Calculated properties

Ca2PdIn3 in Pmm2 by r2SCAN → bulk resistivity times mean free path along the axis where the product is largest 29.2 ×10⁻¹⁶ Ω m²
monoclinic IrCl6F2 in #14 by r²SCAN+rVV10 → electron effective mass m* (in-plane) 4.6 m_e, density-of-states mass of conduction electrons 13 m_e, effective density of states in the conduction band at 300 K 1.2e+21 cm⁻³, energy difference from the first conduction band to the next with the same spin 0.00 eV, effective mass (holes) 4.6 m_e, in-plane hole mass 3.2 m_e
orthorhombic CsAgZnS2 in #67 by r²SCAN+rVV10 → density-of-states mass of conduction electrons 0.59 m_e, effective density of states in the conduction band at 300 K 1.1e+19 cm⁻³, E_CB2 − E_CB1 0.14 eV, effective mass (holes) 0.95 m_e, m_h* (DOS) 2.3 m_e, valence-band effective DOS at 300 K 8.8e+19 cm⁻³
inverse spinel CuGa2O4 in #74, Al dopant on a Ga site (4-fold site), 1 in 8 by PBEsol → total spin magnetic moment of the cell 4 μ_B, largest single-site spin moment (m_max) 0.630 μ_B
monoclinic Ag2NbO2(PO4) in #12 by r2SCAN → effective electron mass at 2° to the c direction 0.53 m_e, electron m* (∥ b) 0.82 m_e, electron effective mass at 2° from the normal to the bc plane 0.92 m_e
tetragonal Hf2Mn2Ga in #127 by r²SCAN + spin-orbit coupling → Mn orbital moment for magnetization along [110] -0.016 μ_B
monoclinic ordered AgGaTe1.5S0.5 in #5 by r²SCAN+rVV10 → bulk modulus B_0 49 GPa
cubic NiV2S4 in #227 by r2SCAN → average partial charge on nickel by Bader partitioning 0.65 e, average partial charge on vanadium by Bader partitioning 1.54 e, average partial charge on sulfur by Bader partitioning -0.93 e